Simulation summary

Compound, Symmetry, Case, Functional, Coefficient of the T-linear term in the electronic heat capacity [mJ/(mol K²)]
Pt5Ni4Co, P4/mmm, strained +3.6% in shear between [110] and [001], PBEsol+DMFT, 83.61